First-principles data

We ran r2SCAN on P on Si's site next to P on Si's site in diamond cubic Si [Fd-3m] and found that its lowest energy found relative to the nearest-neighbour configuration for defects 3.85 Å apart in charge state +2 is -0.54 eV, its lowest energy found relative to the nearest-neighbour configuration for defects 4.52 Å apart in charge state +2 is -0.63 eV and its lowest energy found relative to the nearest-neighbour configuration for defects 5.45 Å apart in charge state +2 is -0.66 eV.
We ran r2SCAN on a pair made of a substitutional Sc impurity at the Ga site and a missing Ga atom in wurtzite gallium(III) nitride (remark: Sc_Ga–v_Ga can rearrange into a lower defect) and found that its lowest energy found relative to the nearest-neighbour configuration for defects 4.5 Å apart in charge state -3 is 0.22 eV.